r2SCAN+U run on Pb7Fe7F34 in P-1 finished: n(F 2p) per atom summed over filled states = 5.7, normalized first moment of the occupied F 2p projected density of states about the VBM = -5.04 eV